[DFT-r2SCAN] ZnGaPS [R3m, no. 160]: conventional cell volume (hexagonal axes) = 239.9 Å³, number of formula units Z = 3, volume per atom = 19.99 Å³
[DFT-r2SCAN] In2Ga3AsBi4 [R3m, no. 160]: volume of the unit cell (hexagonal axes, 30 atoms) = 981.8 Å³
[DFT-r2SCAN] MgNi2Si2 [Cmcm]: volume of the unit cell (Z = 4) = 279.0 Å³, volume per atom = 13.95 Å³
[DFT-HSE06] NaSrHgBi [F-43m, no. 216]: unit cell volume (16 atoms) = 497.5 Å³
[DFT-r2SCAN] KMnSe2 [I-4m2, no. 119]: unit cell volume (Z = 2) = 214.1 Å³
[r2SCAN+rVV10] Hf2SbS5I [C2/m, no. 12]: conventional cell volume = 922.0 Å³, number of formula units Z = 4
[DFT-HSE06] Ca2LaBiO6 [R-3, no. 148]: volume of the unit cell (hexagonal axes, Z = 3) = 459.5 Å³
[DFT-r2SCAN] Hf5Fe [C2/m]: unit-cell volume = 238.6 Å³, number of atoms in the cell = 12, volume per atom = 19.88 Å³
[DFT-r2SCAN] CaCo2Ge2 [I4/mmm, no. 139]: cell volume V (10 atoms) = 164.4 Å³
[DFT-PBEsol] La6As2PSb3 [C2/m, no. 12]: unit-cell volume (24 atoms) = 734.4 Å³, volume per atom = 30.60 Å³
[r2SCAN+rVV10] Tl2SrPbBr6 [R3]: volume of the unit cell (hexagonal axes) = 1129 Å³, number of atoms in the cell = 30
[DFT-r2SCAN] Sc2ZrMg [Pmmm, no. 47]: unit cell volume (Z = 1) = 95.23 Å³
[CHGNet 0.3.0 (machine-learned potential)] Ba2TiVS6 [P-3m1]: volume of the conventional unit cell = 228.3 Å³, number of atoms in the cell = 10, volume per atom = 22.83 Å³
[TPSS] Y4HfTi2SnO14 [C2/m, no. 12]: unit cell volume = 547.1 Å³, number of formula units Z = 2
[DFT-r2SCAN] Rh6Sn5B2 [P-62m, no. 189]: unit cell volume = 211.2 Å³, number of atoms in the cell = 13
[r2SCAN+rVV10] PbSn3Te4 [Pm-3m, no. 221]: unit cell volume (Z = 1) = 259.0 Å³, volume per atom = 32.38 Å³